DFT results

| Compound | Space group | System | Method | Remark | Result |
|---|---|---|---|---|---|
| SrAs₂Se₃S | P1 | P1-ordered, unlike-pair fraction 54% | MN15 | - | calculated band gap 3.22 eV |
| CdZnGe₂As₄ | I4̄ | electrons as charge carriers | HSE06 with spin–orbit coupling | - | Seebeck coefficient at 600 K (doping 1e+18 per cm³) -220 μV/K; Seebeck coefficient at 600 K (doping 1e+19 per cm³) -92 μV/K |
| Sr₃GeAs₄ | Pnma | - | r2SCAN+rVV10 | - | field gradient Vzz (Ge) -4.52 ×10²¹ V/m²; field gradient's asymmetry (Ge) 0.74; quadrupole coupling size (Ge) 21.4 MHz; highest NQR line (Ge) 3.41 MHz |
| FeP₂O₇ | P2₁ | - | r2SCAN+U | - | hole mass (at 8° from a) 2.1 m_e; hole mass (along b) 5.3 m_e; hole mass (at 8° from the normal to the ab plane) 8.6 m_e |
| BiGaTeO₆ | P312 | - | r2SCAN+rVV10 | - | shear modulus 69 GPa; Young's modulus 180 GPa |
| Mg₃Ni₂PtIn₃ | P6̄2m | - | r2SCAN | - | wavelength (dip in reflectance) 500 nm; reflectance (dip in reflectance) 53 % |
| TiVCo₂ | P4/mmm | - | r2SCAN | - | nearest neighbours (Ti–Co) 2.55 Å; nearest neighbours (V–Co) 2.55 Å |
| K₂C₂O₄·H₂O | C2/c | - | r2SCAN | - | hole mass (at 12° from a) 9.3 m_e; hole mass (along b) 19 m_e; hole mass (at 12° from the normal to the ab plane) 24 m_e |
| Ti2Fe4Ga3 | P-3m1 | - | r2SCAN | - | field gradient Vzz (Ti) 1.74 ×10²¹ V/m²; field gradient's asymmetry (Ti) 0.78; quadrupole coupling size (Ti) 10.4 MHz; highest NQR line (Ti) 2.08 MHz |
| Ba₂Pt₆SnB | R3̄m | - | r2SCAN | - | field gradient's asymmetry (B) 0.00 |
| In3GaP4O16 | C2 | - | r2SCAN | - | electron effective mass 0.31 electron masses |
| molybdenum(III) sulfide (Mo₂S₃) | P2₁/m | - | r2SCAN | - | interband ε2 (0.5 eV) 12; interband ε2 (0.75 eV) 11; interband ε2 (1 eV) 9.9; interband ε2 (1.25 eV) 11; interband ε2 (1.5 eV) 10; interband ε2 (2 eV) 11 |
| ordered Ge₀.₅Si₀.₅ | Pmma | T/K = 300 | r2SCAN | - | cubic forces at classical thermal displacements percent of harmonic 14; four phonon percent of heat carrying phonons scattering 6; tunnelling percent of conductivity 0.00 |
| La₂Fe₂B₂C | C2/m | - | r2SCAN | metallic, and in good metals electrons carry most of the heat | bulk over shear modulus 2.10; longitudinal sound speed 4.88 km/s; transverse sound speed 2.63 km/s; mean sound speed 2.94 km/s; Debye temperature 352 K; minimum lattice thermal conductivity 0.91 W/(m K) |
| Ru2CuAl | P4/mmm | - | PBEsol | - | volume 12.8 Å³ per atom |
| Rb₂AlH₅ | P4/mmm | - | r2SCAN | - | energy above hull 0.0 meV/atom; cohesive energy 2.41 eV/atom; density 2.43 g/cm³ |
| TlNpSn₂Cl₈ | P1̄ | - | r2SCAN+rVV10 | - | magnetisation 0.13 T |
| Ga₃AlAs₂Sb₂ | Pm | neutral Al on the Sb site (Al_Sb) (next to 4 Ga), 32-atom host supercell, chemical potentials taken from the elemental phases | SCAN+rVV10 | doubtful: it includes the strain energy of another functional's geometry | formation energy 1.47 eV |
| LaNiAs₂ | P4/nmm | -1% isotropic strain within the (001) plane | r2SCAN | - | density of states within about 0.2 eV of the Fermi level 0.726 states/eV per atom; energy relative to the unstrained cell 1.336 meV/atom; mean in-plane stress, positive in tension -1.054 GPa |
| Mg₂Cu₆P₅ | I4/mmm | - | r2SCAN | - | absorption of a small sphere in water (400 to 700 nm) 7.7 μm²/μm³; absorption of a small sphere in water (700 to 1350 nm) 8.9 μm²/μm³ |
| Mn₂Ru₃Ga | Cmmm | - | r2SCAN | - | electrons per atom (filled shells, Mn 3d) 5.5; band centre from the Fermi level (filled shells, Mn 3d) -2.80 eV; electrons per atom (filled shells, Ru 4d) 7.4; band centre from the Fermi level (filled shells, Ru 4d) -2.49 eV; electrons per atom (filled shells, Ga 4s) 1.1; band centre from the Fermi level (filled shells, Ga 4s) -7.34 eV |
| Ca₄Rh | I4₁/amd | - | r2SCAN | - | electrons outside the atoms per formula unit 0.43 |
| Mn₂Ti₃Nb(PO₄)₆ | R3 | - | r2SCAN+U | - | distance to the next valence band of its spin 0.02 eV |
| Y₄GaN₃ | P6₃/mmc | (202̄3) face | r2SCAN | - | surface energy 1.50 J/m² |
| Y₂TcAl₃ | P6₃/mmc | - | r2SCAN | - | shear modulus 62 GPa; Young's modulus 155 GPa |
| Ga₃P₄ | Cm | - | r2SCAN+rVV10 | - | volume 19.8 Å³ per atom |
| SiC₀.₁₇₆ glass (2.435 g/cc) | - | - | r2SCAN with HSE06's shift | a learned potential made the glass; this method failed a lab check: refractive index | refractive index at 633 nm 3.943 |
| Nb₂BSb | P6₃/mmc | - | r2SCAN | - | electrons per atom (filled shells, Nb 4d) 4.2; band centre from the Fermi level (filled shells, Nb 4d) -2.80 eV; electrons per atom (filled shells, B 2p) 2.5; band centre from the Fermi level (filled shells, B 2p) -2.97 eV; electrons per atom (filled shells, Sb 5s) 1.5; band centre from the Fermi level (filled shells, Sb 5s) -10.07 eV |
| Sc₂CoP | Amm2 | - | r2SCAN | - | bulk modulus 106 GPa |
| LiPbLaSe₃ | P2₁/m | - | r2SCAN+rVV10 shifted to the HSE06 gap | - | refractive index at long wavelengths 2.81; electronic permittivity 7.91; refractive index at 589 nm 3.15; birefringence at long wavelengths 0.059; birefringence at 589 nm 0.099; onset of direct absorption at 1 per μm 2.58 eV |
| ZnMoN₂ | P6₃mc | gap: own, wavelength: 589, thickness: 500 | r2SCAN with independent particles and r2SCANh's gap, where absorption reaches 1 per μm | by direct transitions alone, 1.49 eV above the indirect gap | photon energy at which absorption reaches 1 per μm 2.05 eV |
| YRh₂Ga₂ | P4/nmm | - | r2SCAN | - | bulk modulus 137 GPa |